Simulation summary

r2SCAN+rVV10 run on Zn(IO3)(OH) (No. 9) finished: effective mass of electrons at an angle of 16° to [10−1] = 0.95 m₀, electron effective mass at 23° from the normal to the bc plane = 2.1 m₀, electron m* (∥ b) = 3.9 m₀
r2SCAN with HSE06 band edges run on double perovskite Ba2InNbO6, K_Ba defect, in the growth that favours it most finished: formation energy E_f of the defect with charge +1 for a Fermi level at the top of the valence band = 1.20 eV, formation energy E_f of the defect with charge 0 for a Fermi level at the top of the valence band = 1.49 eV, formation energy E_f of the defect with charge -1 for a Fermi level at the top of the valence band = 2.10 eV
r2SCAN run on hafnium indium sulfide Hf6In2S (No. 225) finished: shear elastic modulus = 52.3 GPa, elastic modulus (E) = 136 GPa, Poisson ratio (ν) = 0.30, crystal density = 11.4 g cm⁻³, bulk modulus = 114 GPa, AU = 0.11
MS-B86bl run on Ca4Zn3Sn (R-3m), Au substituting for Zn (8-fold site), 1 in 12 finished: electronic density of states near the Fermi level (within about 0.4 eV) = 0.577 states/eV per atom
r2SCAN run on raspite (PbWO4), at 600 K finished: median phonon MFP for thermal transport = 3.2 nm, median group velocity vg of the heat carriers = 1.6 km/s, median τ of heat-carrying phonons = 2.6 ps
r2SCAN run on AgRhTeO6 (No. 163) finished: total magnetic moment per atom = 0.00 μB/atom
LDA run on SrPd2GaSn (P4/nmm), (100) surface, 4.6 Å film (remark: doubtful: it includes the strain energy of another functional's geometry) finished: specific surface energy = 1.03 J/m²
HSE06 run on Te (No. 166) finished: theoretical bandgap in the monolayer limit = 1.04 eV